First-principles data

r2SCAN meta-GGA predicts that EuZnIO6 (space group P312, No. 149) has an effective valence band density of states (300 K) of 1.6e+20 cm⁻³, a splitting between the top valence band and the next same-spin band of 0.08 eV and a splitting between the highest spin-up and highest spin-down valence states of 0.19 eV.
r2SCAN meta-GGA gives K3GdSi2O7 (space group P63/mcm) an effective valence band density of states (300 K) of 8.9e+19 cm⁻³, a splitting between the top valence band and the next same-spin band of 0.00 eV and a splitting between the highest spin-up and highest spin-down valence states of 0.03 eV.
r²SCAN+rVV10 predicts that KCeSe2 (space group R-3m, No. 166) has an effective valence band density of states (300 K) of 2.7e+21 cm⁻³, a splitting between the top valence band and the next same-spin band of 1.61 eV and a splitting between the highest spin-up and highest spin-down valence states of 1.56 eV.
r²SCAN+U gives TlGaUCl6 (space group P-31c, No. 163) an effective valence band density of states (300 K) of 2.1e+19 cm⁻³, a splitting between the top valence band and the next same-spin band of 0.02 eV and a splitting between the highest spin-up and highest spin-down valence states of 0.59 eV.
r²SCAN+rVV10 predicts that K2PuBr2Cl4 (space group C2/m, No. 12) has an effective valence band density of states (300 K) of 2e+20 cm⁻³, a splitting between the top valence band and the next same-spin band of 0.23 eV and a splitting between the highest spin-up and highest spin-down valence states of 0.70 eV.
r²SCAN+U+rVV10 gives CsMnMoCl6 (space group P312) an effective valence band density of states (300 K) of 5.8e+20 cm⁻³, a splitting between the top valence band and the next same-spin band of 0.00 eV and a splitting between the highest spin-up and highest spin-down valence states of 1.24 eV.
r²SCAN+rVV10 predicts that Ba3Sr2Sb3 (space group P63/mcm) has an effective valence band density of states (300 K) of 1.1e+20 cm⁻³ and a splitting between the top valence band and the next same-spin band of 0.00 eV.
r2SCAN meta-GGA predicts that PuAmO3 (space group Pnma, No. 62) has an effective valence band density of states (300 K) of 8.9e+20 cm⁻³ and a splitting between the top valence band and the next same-spin band of 0.00 eV.
r²SCAN+U+rVV10 predicts that KLiCrCl6 (space group C2, No. 5) has an effective valence band density of states (300 K) of 2.8e+20 cm⁻³, a splitting between the top valence band and the next same-spin band of 0.01 eV and a splitting between the highest spin-up and highest spin-down valence states of 0.12 eV.
r²SCAN+U gives K2MnNb6Cl18 (space group R-3) an effective valence band density of states (300 K) of 3.3e+20 cm⁻³, a splitting between the top valence band and the next same-spin band of 0.84 eV and a splitting between the highest spin-up and highest spin-down valence states of 0.00 eV.
r²SCAN+U predicts that AlCr2VO6 (space group R3, No. 146) has an effective valence band density of states (300 K) of 1e+21 cm⁻³, a splitting between the top valence band and the next same-spin band of 0.02 eV and a splitting between the highest spin-up and highest spin-down valence states of 1.07 eV.
r²SCAN+rVV10 predicts that GdAt2Br (space group C2/m, No. 12) has an effective valence band density of states (300 K) of 2.7e+19 cm⁻³ and a splitting between the top valence band and the next same-spin band of 0.49 eV.
r2SCAN meta-GGA gives TlEuW2O8 (space group C2/c, No. 15) an effective valence band density of states (300 K) of 6e+19 cm⁻³, a splitting between the top valence band and the next same-spin band of 0.03 eV and a splitting between the highest spin-up and highest spin-down valence states of 0.01 eV.
r2SCAN meta-GGA gives Ba3MgRhO6 (space group R-3c, No. 167) an effective valence band density of states (300 K) of 7.6e+19 cm⁻³, a splitting between the top valence band and the next same-spin band of 0.11 eV and a splitting between the highest spin-up and highest spin-down valence states of 0.23 eV.
r²SCAN+U+rVV10 predicts that RbNiInCl6 (space group P312) has an effective valence band density of states (300 K) of 5.3e+20 cm⁻³, a splitting between the top valence band and the next same-spin band of 0.00 eV and a splitting between the highest spin-up and highest spin-down valence states of 0.30 eV.
r²SCAN+U+rVV10 gives RbCoFeCl6 (space group C2) an effective valence band density of states (300 K) of 4.9e+20 cm⁻³, a splitting between the top valence band and the next same-spin band of 0.00 eV and a splitting between the highest spin-up and highest spin-down valence states of 0.04 eV.
r²SCAN+rVV10 predicts that NaCeSe2 (space group R-3m, No. 166) has an effective valence band density of states (300 K) of 2.8e+21 cm⁻³, a splitting between the top valence band and the next same-spin band of 1.53 eV and a splitting between the highest spin-up and highest spin-down valence states of 1.55 eV.
r²SCAN+U gives CoPuO4(OH)2 (space group P-1, No. 2) an effective valence band density of states (300 K) of 1.6e+20 cm⁻³, a splitting between the top valence band and the next same-spin band of 0.16 eV and a splitting between the highest spin-up and highest spin-down valence states of 0.06 eV.